First-principles data

1T-tantalum ditelluride (#164) by r²SCAN+rVV10 -> conventional cell volume 81.99 Å³, number of atoms in the cell 3, volume per atom 27.33 Å³
CaMn2NP (Cmcm) by DFT-r2SCAN (remark: doubtful) -> cell volume V 274.3 Å³, number of formula units Z 4
CdHgS2 (#115) by DFT-PBEsol -> unit cell volume (4 atoms) 100.6 Å³
AlVBO4 (#91) by r²SCAN+U -> unit cell volume 225.7 Å³, number of formula units Z 4
Au3In2Bi (#12) by DFT-PBE -> unit cell volume (Z = 2) 283.5 Å³
La3Te3S (#161) by r²SCAN+rVV10 -> unit-cell volume (hexagonal axes) 1266 Å³, number of atoms in the cell 42
TiGeSi2N4O2 (P1) by MACE-MPA-0 (machine-learned potential) -> volume of the unit cell 137.2 Å³, number of formula units Z 1
Ti6AgBi2 (#189) by DFT-r2SCAN -> cell volume (Z = 1) 173.4 Å³, volume per atom 19.27 Å³
BiZn2O2(PO4) (#62) by DFT-r2SCAN -> cell volume V 490.8 Å³, number of formula units Z 4
PtMnSb (#119) by SevenNet-l3i5 (machine-learned potential) (remark: not the ground state; doubtful) -> volume of the conventional unit cell 121.1 Å³, number of atoms in the cell 6
Cs2TlRuF6 (#225) by r²SCAN+D3(BJ)-ATM -> cell volume 790.3 Å³, number of formula units Z 4, volume per atom 19.76 Å³
BaEuSi4 (#164) by DFT-r2SCAN -> unit cell volume 139.4 Å³, number of atoms in the cell 6